First-principles data

compound & symmetry & experimental value & method & result \\
\hline
MnGeOTe & P21/m, monoclinic & - & r2SCAN meta-GGA & Neel temperature 252 K; magnon bandwidth 47 meV; fastest magnon speed 23 km/s; slowest magnon speed 6.4 km/s \\
CaFe2O2(AsO4)2 & C2/m, monoclinic & - & r2SCAN+U & Neel temperature 15 K; mean field temperature 113 K; Curie Weiss temperature 99 K; magnon bandwidth 36 meV; fastest magnon speed 0.81 km/s \\
Sr4MnTiO8 & Cmmm, orthorhombic & - & r2SCAN+U & Neel temperature 11 K; mean field temperature 28 K; Curie Weiss temperature -39 K; magnon bandwidth 4.8 meV; fastest magnon speed 2.8 km/s \\
rhodochrosite (MnCO3) & R-3c & Néel temperature 32.5 K (rhombohedral, weak ferromagnetism below TN), Curie-Weiss temperature -64.5 K & r2SCAN+U & Neel temperature 27 K; mean field temperature 37 K; Curie Weiss temperature -49 K; magnon bandwidth 4.4 meV; fastest magnon speed 1.7 km/s; slowest magnon speed 1.3 km/s \\
AlVMoO6 & P42nm, tetragonal & - & r2SCAN+U & Neel temperature 37 K; mean field temperature 88 K; Curie Weiss temperature -34 K; magnon bandwidth 56 meV; fastest magnon speed 14 km/s; slowest magnon speed 6.0 km/s \\
NiGa2SnO6 & R3, rhombohedral & - & r2SCAN+U & Neel temperature 2.1 K; mean field temperature 3.2 K; Curie Weiss temperature -1.2 K; magnon bandwidth 1.2 meV; fastest magnon speed 0.40 km/s; slowest magnon speed 0.14 km/s \\
VO & Pmmn, orthorhombic & - & r2SCAN meta-GGA & Neel temperature 777 K; mean field temperature 1220 K; Curie Weiss temperature -1820 K; magnon bandwidth 278 meV; fastest magnon speed 75 km/s \\
Cu3VO6 & Cmc21 & - & r2SCAN meta-GGA & Neel temperature 23 K; mean field temperature 40 K; Curie Weiss temperature 14 K; magnon bandwidth 40 meV; fastest magnon speed 6.4 km/s; slowest magnon speed 3.3 km/s \\
Rb2CrMoN4 & R3, rhombohedral & - & r2SCAN meta-GGA & Neel temperature 87 K; mean field temperature 125 K; Curie Weiss temperature -304 K; magnon bandwidth 63 meV; fastest magnon speed 46 km/s \\
La2MgMoO6 & P-1, triclinic & - & r2SCAN+U & Neel temperature 18 K; mean field temperature 25 K; Curie Weiss temperature -18 K; magnon bandwidth 7.3 meV; fastest magnon speed 3.7 km/s; slowest magnon speed 1.7 km/s \\
CoF3 & P4/mbm, tetragonal & CoF3 (perovskite): Néel temperature 460 K & r2SCAN+U & Neel temperature 578 K; mean field temperature 826 K; Curie Weiss temperature -909 K; magnon bandwidth 108 meV; fastest magnon speed 36 km/s \\
ZrFeP & P4/nmm, tetragonal & - & r2SCAN meta-GGA & Neel temperature 1420 K; mean field temperature 2260 K; Curie Weiss temperature 2070 K; magnon bandwidth 858 meV; fastest magnon speed 29 km/s \\
Sc5Co4Ru & P4/mmm, tetragonal & - & r2SCAN meta-GGA & Neel temperature 556 K; mean field temperature 693 K; Curie Weiss temperature 418 K \\
SrAgZnF6 & C2/c, monoclinic & - & r2SCAN meta-GGA & Neel temperature 1.1 K; mean field temperature 1.7 K; Curie Weiss temperature 1.4 K; magnon bandwidth 1.4 meV; fastest magnon speed 0.17 km/s; slowest magnon speed 0.05 km/s \\
MgMn3TiO8 & C2/m & - & r2SCAN+U & Neel temperature 46 K; mean field temperature 99 K; Curie Weiss temperature -21 K; magnon bandwidth 37 meV; fastest magnon speed 2.7 km/s; slowest magnon speed 1.5 km/s \\
V(CN2)F & Cmcm, orthorhombic & - & r2SCAN meta-GGA & Neel temperature 181 K; magnon bandwidth 149 meV; fastest magnon speed 40 km/s \\
PbMoCl6 & C2/c, monoclinic & - & r2SCAN+U+rVV10 & Neel temperature 7.3 K; mean field temperature 10 K; Curie Weiss temperature 3.1 K; magnon bandwidth 4.2 meV; fastest magnon speed 1.1 km/s; slowest magnon speed 0.65 km/s \\
BaPdPtO6 & P312, trigonal & - & r2SCAN meta-GGA & Neel temperature 126 K; mean field temperature 156 K; Curie Weiss temperature 58 K; magnon bandwidth 54 meV; fastest magnon speed 13 km/s \\
CaIrAsO6 & P-31c, trigonal & - & r2SCAN meta-GGA & Neel temperature 70 K; mean field temperature 134 K; Curie Weiss temperature 132 K; magnon bandwidth 52 meV \\
Bi2FeInO6 & R3 & - & r2SCAN+U & Neel temperature 10 K; mean field temperature 29 K; Curie Weiss temperature -79 K; magnon bandwidth 5.7 meV; fastest magnon speed 3.5 km/s \\
MgMnTe4 & P21/c, monoclinic & - & r2SCAN meta-GGA & Neel temperature 98 K; mean field temperature 173 K; Curie Weiss temperature -198 K; magnon bandwidth 19 meV; fastest magnon speed 11 km/s; slowest magnon speed 2.7 km/s \\
Sr2CuPdO5 & Cmc21 & - & r2SCAN meta-GGA & Neel temperature 39 K; mean field temperature 128 K; Curie Weiss temperature -99 K; magnon bandwidth 83 meV; fastest magnon speed 38 km/s \\
GdYBr3 & C2/m, monoclinic & - & r2SCAN+rVV10 & Neel temperature 6.7 K; mean field temperature 60 K; Curie Weiss temperature -82 K; magnon bandwidth 3.6 meV; fastest magnon speed 1.6 km/s \\
Cu2Mg(PO4)2 & C2, monoclinic & - & r2SCAN+U & Neel temperature 8.5 K; mean field temperature 26 K; Curie Weiss temperature -11 K \\
LiCrHfS4 & Imma, orthorhombic & - & r2SCAN meta-GGA & Neel temperature 60 K; mean field temperature 100 K; Curie Weiss temperature 32 K; magnon bandwidth 32 meV; fastest magnon speed 4.6 km/s; slowest magnon speed 3.2 km/s \\